Computed values

formula	space group	functional	result
C₁₇H₁₅IO₂S	P1̄	r²SCAN+rVV10	electron occupation of the 2p subshell per carbon atom 2.8; barycentre of the filled part of the C 2p band referenced to the valence band edge E_v -4.93 eV; electron occupation of the 1s subshell per hydrogen atom 0.7; barycentre of the filled part of the H 1s band referenced to the valence band edge E_v -5.56 eV; electron occupation of the 2p subshell per oxygen atom 4.5; barycentre of the filled part of the O 2p band referenced to the valence band edge E_v -4.27 eV
orthorhombic L-cysteine (C₃H₇NO₂S)	-	r²SCAN+rVV10	electron occupation of the 2p subshell per carbon atom 2.5; barycentre of the filled part of the C 2p band referenced to the valence band edge E_v -5.22 eV; electron occupation of the 1s subshell per hydrogen atom 0.6; barycentre of the filled part of the H 1s band referenced to the valence band edge E_v -5.93 eV; electron occupation of the 2p subshell per oxygen atom 4.7; barycentre of the filled part of the O 2p band referenced to the valence band edge E_v -2.59 eV
La3Cu4Ga7	C2/m	r2SCAN meta-GGA	electron occupation of the 4s subshell per gallium atom 1.1; band center ε_4s − E_F of occupied Ga states -6.28 eV; electron occupation of the 4p subshell per gallium atom 2.2; band center ε_4p − E_F of occupied Ga states -2.79 eV
Y₅InSi₂	I4/mcm	r2SCAN meta-GGA	electron occupation of the 3p subshell per silicon atom 3.1; band center ε_3p − E_F of occupied Si states -2.36 eV
Ce4Pd10In21	C2/m	r2SCAN meta-GGA	electron occupation of the 5s subshell per indium atom 1.1; band center ε_5s − E_F of occupied In states -5.74 eV; electron occupation of the 5p subshell per indium atom 2.0; band center ε_5p − E_F of occupied In states -3.15 eV
MnPd₆Ga₃	P2₁/m	r2SCAN meta-GGA	electron occupation of the 3d subshell per manganese atom 5.4; band center ε_3d − E_F of occupied Mn states -3.48 eV; electron occupation of the 4d subshell per palladium atom 9.3; band center ε_4d − E_F of occupied Pd states -3.42 eV; electron occupation of the 4s subshell per gallium atom 1.1; band center ε_4s − E_F of occupied Ga states -7.34 eV
NaLi₂RuH₅	Immm	r2SCAN meta-GGA	electron occupation of the 4d subshell per ruthenium atom 7.7; barycentre of the filled part of the Ru 4d band referenced to the valence band edge E_v -1.55 eV; electron occupation of the 1s subshell per hydrogen atom 1.3; barycentre of the filled part of the H 1s band referenced to the valence band edge E_v -3.91 eV
GdNiGa4	Cmcm	r2SCAN meta-GGA	electron occupation of the 5d subshell per gadolinium atom 2.4; band center ε_5d − E_F of occupied Gd states -2.91 eV; electron occupation of the 4f subshell per gadolinium atom 7.1; band center ε_4f − E_F of occupied Gd states -5.39 eV; electron occupation of the 3d subshell per nickel atom 8.9; band center ε_3d − E_F of occupied Ni states -2.41 eV